According to r2SCAN+U+rVV10, NaTi2BrCl8 [C2/c] has a net magnetic moment of 0.00 μB per formula unit.

At the DFT (r2SCAN) level, BC5La4 [P4/mmm] shows a net magnetic moment of 0.00 μB per formula unit.

At the DFT (r2SCAN) level, N5Ta2Ti3 [P-6m2] (remark: another spin order may be lower) shows a net magnetic moment of 2.81 μB per formula unit.

At the DFT (r2SCAN) level, CrN4Na2P [I-4] shows a net magnetic moment of 1.00 μB per formula unit.

At the DFT (PBEsol) level, B8FeMn [P2/m] shows a net magnetic moment of 0.45 μB per formula unit.

At the DFT (r2SCAN) level, Cu26Pt [Fm-3m] shows a net magnetic moment of 0.00 μB per formula unit.

At the r2SCAN+rVV10 level, AgCuAl2Te4 [I-4] shows a net magnetic moment of 0.00 μB per formula unit.

At the revPBE level, Sr2MnNiO6 [P4/mmm] (remark: doubtful; another spin order may be lower) shows a net magnetic moment of 2.64 μB per formula unit.

At the DFT (r2SCAN) level, CrPt4 [I4/m] (remark: another spin order may be lower) shows a net magnetic moment of 2.85 μB per formula unit.

According to DFT (r2SCAN), AgAl3Sc2 [Fmmm] has a net magnetic moment of 0.29 μB per formula unit.

According to r2SCAN+rVV10, Se5V [P-1] has a net magnetic moment of 0.00 μB per formula unit.

According to r2SCAN+U, NiTe2O5 [Pnma] has a net magnetic moment of 0.00 μB per formula unit.